DFT results

With r²SCAN with spin–orbit coupling, we obtain for marcasite-type ruthenium diantimonide (remark: The undoped crystal's own electrons and holes change the coefficient by 10 μV/K or more up to 10¹⁸ per cm³ at 300 K, up to 10²⁰ at 600 K and up to 10²⁰ at 900 K, and the second set's often at heavier doping and lower temperature too. Those values hang on the gap, and on giving electrons and holes the same relaxation time. HSE06 gives these bands a gap of 0.52 eV) an undoped conductivity σ divided by scattering time τ at 300 K of 0.081 ×10¹⁸ per Ω m s, an undoped conductivity σ divided by scattering time τ at 600 K of 1.3 ×10¹⁸ per Ω m s and an undoped conductivity σ divided by scattering time τ at 900 K of 4.8 ×10¹⁸ per Ω m s.
Calculations on AgZn2GaSe4 [Pm] with HSE06 with spin–orbit coupling yield an undoped conductivity σ divided by scattering time τ at 300 K of 3.5e-05 ×10¹⁸ per Ω m s, an undoped conductivity σ divided by scattering time τ at 600 K of 0.018 ×10¹⁸ per Ω m s and an undoped conductivity σ divided by scattering time τ at 900 K of 0.19 ×10¹⁸ per Ω m s.
Calculations on InPd2Zr2Sb [I-42d, No. 122] with HSE06 with spin–orbit coupling yield a conductivity-to-relaxation-time ratio (undoped, a direction, 300 K) of 1.5e-05 ×10¹⁸ per Ω m s, a conductivity-to-relaxation-time ratio (undoped, a direction, 600 K) of 0.024 ×10¹⁸ per Ω m s, a conductivity-to-relaxation-time ratio (undoped, a direction, 900 K) of 0.35 ×10¹⁸ per Ω m s, an intrinsic c-axis conductivity per unit relaxation time (σc/τ) at T = 300 K of 1.4e-05 ×10¹⁸ per Ω m s, an intrinsic c-axis conductivity per unit relaxation time (σc/τ) at T = 600 K of 0.023 ×10¹⁸ per Ω m s and an intrinsic c-axis conductivity per unit relaxation time (σc/τ) at T = 900 K of 0.33 ×10¹⁸ per Ω m s.
With r²SCAN with spin–orbit coupling, we obtain for In2Pt3 [P63/mmc, No. 194] (remark: The undoped crystal's own electrons and holes change the coefficient by 10 μV/K or more up to 10²¹ per cm³ at 300 K, up to 10²¹ at 600 K and up to 10²¹ at 900 K, and the second set's often at heavier doping and lower temperature too. Those values, of which some even have their sign reversed, hang on the overlap, and on giving electrons and holes the same relaxation time) an undoped conductivity σ divided by scattering time τ at 300 K of 110 ×10¹⁸ per Ω m s, an undoped conductivity σ divided by scattering time τ at 600 K of 110 ×10¹⁸ per Ω m s and an undoped conductivity σ divided by scattering time τ at 900 K of 120 ×10¹⁸ per Ω m s.